First-principles data

Formula & Symmetry & Case & Method & Formation enthalpy [eV atom⁻¹] & experiment \\
\hline
MgIr2B2 & I4/mmm & - & DFT (r2SCAN) & -0.5 & - \\
tetragonal TmAgTe2 & - & - & r²SCAN+rVV10 & -1.1 & - \\
K$_{3}$Ag$_{3}$As$_{2}$ & R-3m & - & r²SCAN+rVV10 & -0.4 & - \\
Sc$_{3}$VO$_{6}$ & R-3 & - & hybrid DFT (HSE06) & -3.5 & - \\
Cu$_{2}$Al$_{2}$SeS$_{3}$ & C2 & - & DFT (r2SCAN) & -0.9 & - \\
Tl9BiTe6 & I4/m & no spin & DFT (r2SCAN) & -0.4 & - \\
KBa2USe5 & Immm & - & r²SCAN+rVV10 & -1.8 & - \\
In$_{4}$Se$_{3}$S & P6$_{3}$mc & - & r²SCAN+rVV10 & -0.7 & - \\
AlH3 & R-3c & - & BEEF-vdW, with its ensemble's spread & 0.0 & formation enthalpy = -12 kJ/mol, or -0.031 eV/atom (298 K, calorimetry) \\
Cu$_{3}$SiTe & P1 & - & r²SCAN+rVV10 & 0.0 & - \\
Sc$_{2}$MgIr$_{2}$ & Immm & - & DFT (r2SCAN) & -0.8 & - \\
Na$_{4}$Cd$_{2}$Si$_{3}$O$_{10}$ & C2/c & - & DFT (r2SCAN) & -2.4 & - \\
CsTlMn2Cl6 & C2/c & - & r²SCAN+U+rVV10 & -1.6 & - \\
CaMg3Zn12S16 & I-43m & - & DFT (r2SCAN) & -1.2 & - \\
MoNi$_{2}$Pt$_{2}$ & C2/m & - & DFT (r2SCAN) & -0.2 & - \\
MoOs$_{3}$ & Pmm2 & - & DFT (r2SCAN) & 0.0 & - \\